Calculated properties

compound & space group & theory & unit cell volume [Å³] & number of formula units Z \\
\hline
PtHgSn & F-43m & GGA-PBEsol & 263.2 & 4 \\